Calculated properties

Co7Ni5 (Pmm2), +2% uniaxial strain along [001] by DFT-PBEsol -> longest center-to-vertex distance in the Ni coordination polyhedron 2.488 angstrom, mean transverse normal strain -0.728 %